Simulation summary

| Compound | Space group | Method | Result |
|---|---|---|---|
| V5Ru6Ga | Cmmm, No. 65 | DFT (r2SCAN) | electric field gradient Vzz at Ga 0.39 ×10²¹ V/m²; asymmetry parameter η of the Ga EFG tensor 0.19; Ga quadrupolar coupling magnitude 1.60 MHz; highest NQR transition frequency for Ga 0.805 MHz |
| Rh4Zn2GaGe | P4/mmm | DFT (r2SCAN) | electric field gradient Vzz at Ge 0.32 ×10²¹ V/m²; asymmetry parameter η of the Ge EFG tensor 0.00; Ge quadrupolar coupling magnitude 1.54 MHz; highest NQR transition frequency for Ge 0.256 MHz |